DFT results

| Crystal | Symmetry | Method | Remark | Mixing energy relative to Zr2TiSe6 and Hf2TiSe6 in the C2/m structure [meV/atom] |
|---|---|---|---|---|
| TiZrHfSe6 | Cm | DFT-LDA | doubtful: it includes the strain energy of another functional's geometry | 0.169 |